{"formula": "Ga4SbAs3", "sg": "P-43m", "xc": "r2SCAN+rVV10", "mean on-site interatomic force constant (IFC) for Ga [N/m]": 147, "mean on-site interatomic force constant (IFC) for Sb [N/m]": 188, "mean on-site interatomic force constant (IFC) for As [N/m]": 170}
{"formula": "CoB2O4", "sg": "C2/c", "xc": "r2SCAN+U", "mean on-site interatomic force constant (IFC) for Co [N/m]": 166, "mean on-site interatomic force constant (IFC) for B [N/m]": 497, "mean on-site interatomic force constant (IFC) for O [N/m]": 384}
{"formula": "BeGeAsP", "sg": "Cc", "xc": "DFT-r2SCAN", "mean on-site interatomic force constant (IFC) for Be [N/m]": 139, "mean on-site interatomic force constant (IFC) for Ge [N/m]": 217, "mean on-site interatomic force constant (IFC) for As [N/m]": 192, "mean on-site interatomic force constant (IFC) for P [N/m]": 205}
{"formula": "BaLa2F8", "sg": "C2/m", "xc": "DFT-r2SCAN", "mean on-site interatomic force constant (IFC) for Ba [N/m]": 118, "mean on-site interatomic force constant (IFC) for La [N/m]": 211, "mean on-site interatomic force constant (IFC) for F [N/m]": 79}